Computed values

With rev-vdW-DF2, we obtain for LiZrNF₂ in #160 a computed band gap E_g of 3.5 eV.
Calculations on NaAuF₆ in #225 with HSE06 hybrid DFT yield a computed band gap E_g of 4.3 eV.
Calculations on Tl₂PdBr₆ in #225 with r2SCAN+rVV10 yield a computed band gap E_g of 0.5 eV.
With DFT (PBE), we obtain for BaSrNiAsO₆ in #216 a computed band gap E_g of 0.0 eV.
Calculations on CsAlGe₃O₈ in #2 with r2SCAN+rVV10 yield a computed band gap E_g of 4.2 eV.
With GW (G0W0@PBE), we obtain for delta-HAlO₂ in #31 (+3% (001) biaxial strain) a computed band gap E_g of 8.1 eV.
With G0W0 with spin-orbit coupling, we obtain for TlHBr₂ in #140 a computed band gap E_g of 3.6 eV.
Calculations on Na₃NCl₆ in #2 with HSE06 hybrid DFT yield a computed band gap E_g of 4.3 eV.